PBE run on Ba2FeNbO6 in P4/mmm finished: cell volume = 137.7 Å³, number of atoms in the cell = 10
HSEsol run on Na2ZnSiTe4 in Pc finished: unit cell volume = 515.8 Å³, number of formula units Z = 2
PBE run on ErFe4Sn12 in Im-3 finished: volume of the conventional unit cell = 809.5 Å³, number of atoms in the cell = 34
r2SCAN run on CsGaAsH in P3m1 finished: cell volume V (Z = 1) = 98.31 Å³, volume per atom = 24.58 Å³
LDA run on HfVS3Se in P3m1 finished: cell volume = 112.7 Å³, number of formula units Z = 1
r2SCAN run on MnFe4Co2Pt in I4/mmm finished: unit-cell volume (16 atoms) = 199.6 Å³
r2SCAN run on Cu2HgGeS3Se in Cm finished: unit-cell volume (Z = 2) = 330.9 Å³, volume per atom = 20.68 Å³
rev-vdW-DF2 run on InBN2 in P-6m2 finished: unit cell volume = 67.47 Å³, number of formula units Z = 1
r2SCAN+rVV10 run on TiVMoCo in Imm2 finished: volume of the unit cell (8 atoms) = 107.0 Å³
HSE06 run on Ta2O5 in C2/m finished: conventional cell volume = 252.6 Å³, number of atoms in the cell = 14, volume per atom = 18.05 Å³
r2SCAN run on TiMn2Co4Sb3 in P42/nmc finished: cell volume V (Z = 2) = 306.4 Å³
r2SCAN run on Mg3TiNi8Ge4 in Pm-3m finished: unit-cell volume (Z = 1) = 199.2 Å³, volume per atom = 12.45 Å³
r2SCAN run on V6OsSi in Pm-3 finished: unit cell volume = 105.1 Å³, number of formula units Z = 1, volume per atom = 13.14 Å³
PBEsol run on WMo2 in Fmmm finished: volume of the conventional unit cell = 185.7 Å³, number of atoms in the cell = 12, volume per atom = 15.48 Å³
r2SCAN run on ordered NaBa0.75Sr0.25H3 in Pm finished: cell volume V (20 atoms) = 324.8 Å³
r2SCAN run on PtNiGe2 in Pmc21 finished: cell volume V = 118.8 Å³, number of atoms in the cell = 8
r2SCAN run on CdSnAsSb in I212121 finished: volume of the unit cell = 505.1 Å³, number of atoms in the cell = 16
PBE run on Sr2ZrSnO6 in Amm2 finished: volume of the unit cell (Z = 2) = 284.7 Å³, volume per atom = 14.24 Å³
HSE06 run on matlockite-type BaFCl finished: unit cell volume = 141.5 Å³, number of formula units Z = 2
r2SCAN run on BaNiZn4 in Immm finished: cell volume V = 500.2 Å³, number of formula units Z = 4
vdW-DF-cx run on TiCu2Ge in P4/mmm finished: cell volume V (Z = 1) = 53.54 Å³
r2SCAN run on Ti7GeO16 in Pc finished: cell volume V = 483.8 Å³, number of formula units Z = 2
r2SCAN run on Zr3C2 in Fddd finished: conventional cell volume (80 atoms) = 1259 Å³
PBEsol run on orthorhombic LaScO3 in Pnma finished: conventional cell volume (Z = 4) = 261.3 Å³